{"compound": "antiperovskite Ca3NSb", "method": "r²SCAN", "density [g/cm³]": 3.73, "energy above competing phases [meV/atom]": -130, "cohesive energy [eV/atom]": 4.02}
{"compound": "Hg4Pd2PrTl3", "space_group": "No. 119", "method": "a learned potential, quasi-harmonic to first order, on a structure that the potential relaxed and DFT didn't", "mean linear thermal expansion at 300 K by a learned potential [10⁻⁶/K]": 19.2, "mean Grüneisen parameter at 300 K by a learned potential": 2.31, "thermal pressure coefficient at 300 K by a learned potential [MPa/K]": 4.08, "thermal expansion along a at 300 K by a learned potential [10⁻⁶/K]": 20.9, "thermal expansion along b at 300 K by a learned potential [10⁻⁶/K]": 20.9, "thermal expansion along c at 300 K by a learned potential [10⁻⁶/K]": 15.9}